Calculated properties

Compound & Space group & Method & Remark & E − E(I41/amd ordering) [meV atom⁻¹] \\
\hline
Pb$_{2}$STe & Cmmm & r2SCANh & doubtful: it includes the strain energy of another functional's geometry & -23.43 \\